First-principles data

| Formula | Space group | Case | Method | Remark | Result |
|---|---|---|---|---|---|
| ordered Hg0.5Zn0.5Se | I-42d | - | r2SCAN + spin-orbit coupling | The undoped crystal's own electrons and holes change the coefficient by 10 μV/K or more up to 10¹⁸ per cm³ at 600 K and up to 10¹⁹ at 900 K, and the second set's often at heavier doping and lower temperature too. Those values, of which some even have their sign reversed, hang on the gap, and on giving electrons and holes the same relaxation time. r2SCAN usually makes a gap too narrow. HSE06 gives these bands a gap of 0.92 eV | intrinsic σ/τ at 300 K 0.00055 ×10¹⁸ per Ω m s; intrinsic σ/τ at 600 K 0.072 ×10¹⁸ per Ω m s; intrinsic σ/τ at 900 K 0.44 ×10¹⁸ per Ω m s |
| Ag2BeSiTe4 | I-4 | (102)-oriented surface | HSE06, as a correction to r2SCAN+rVV10 | - | surface HSE06 ionisation potential (IP) 5.51 eV; HSE06 electron affinity of the most stable surface 3.70 eV |
| 4H-SiC | P63mc | P on Si's site next to interstitial F | HSE06 | - | trap level E_t − E_v (+2/0) 0.55 eV; trap depth E_c − E_t (+2/0) 2.59 eV |
| Mn3Pd5 | Cmmm | (110)-oriented surface, terminated by half a layer of MnPd over Pd | r2SCAN | - | specific surface energy 1.81 J/m² |